Task: estimate the r²SCAN+rVV10 result for Mg3In2Se6 (R-3m).
Answer: conventional cell volume (hexagonal axes, Z = 3) 809.8 Å³

Task: estimate the r²SCAN+rVV10 result for RaB2H6 (R3m).
Answer: cell volume (hexagonal axes, Z = 3) 312.7 Å³ and volume per atom 11.58 Å³

Task: estimate the r2SCAN result for CeFe3Rh12 (I4/mmm).
Answer: unit-cell volume 455.0 Å³ and number of formula units Z 2

Q: What does r2SCAN give for Rh8Pd (I4/mmm)?
A: The unit cell volume is 249.3 Å³, the number of atoms in the cell is 18 and the volume per atom is 13.85 Å³.

Task: estimate the PET-OMAD-S+D3(BJ) (machine-learned potential) result for Lu2CCl2 (R-3m).
Answer: unit-cell volume (hexagonal axes) 281.3 Å³, number of formula units Z 3 and volume per atom 18.75 Å³

Task: estimate the LDA result for ordered K0.25Na0.75H (Pm-3m).
Answer: unit cell volume (8 atoms) 121.3 Å³ and volume per atom 15.16 Å³

Task: estimate the r2SCAN result for ErCu4Ag (F-43m).
Answer: volume of the unit cell 349.0 Å³, number of formula units Z 4 and volume per atom 14.54 Å³

Q: What does r2SCAN give for Pb6AmF15 (R3m)?
A: The volume of the unit cell (hexagonal axes) is 1073 Å³ and the number of atoms in the cell is 66.

Q: What does r²SCAN+rVV10 give for SrZnPF (P4/nmm)?
A: The cell volume is 143.0 Å³ and the number of formula units Z is 2.

Task: estimate the PBEsol result for GaAl2C (P3m1).
Answer: conventional cell volume (4 atoms) 55.44 Å³

Task: estimate the r2SCAN result for BaScCuTe3 (Cmcm).
Answer: unit cell volume (24 atoms) 711.5 Å³

Q: What does r2SCAN give for Sc2TeSe (R3m)?
A: The unit cell volume (hexagonal axes) is 272.0 Å³ and the number of formula units Z is 3.

Q: What does PBEsol give for CuP4 (P21/c)?
A: The unit-cell volume (Z = 2) is 160.9 Å³ and the volume per atom is 16.09 Å³.

Task: estimate the r2SCAN result for Sr6Nb7O21 (R-3).
Answer: unit cell volume (hexagonal axes) 1360 Å³ and number of formula units Z 3

Q: What does r²SCAN+rVV10 give for LiBaPu2Br8 (P2/m)?
A: The unit cell volume is 415.8 Å³, the number of formula units Z is 1 and the volume per atom is 34.65 Å³.

Task: estimate the r2SCAN result for Mo2FeBe3 (P63/mmc).
Answer: unit cell volume 131.6 Å³ and number of atoms in the cell 12